DFT results

Ca3Hf2ZrAs6 in C2/m / DFT-r2SCAN / computed SOC-corrected band gap 0.00 eV
Sr3CaNi2W2O12 in P1 / DFT-HSE06 / computed SOC-corrected band gap 4.33 eV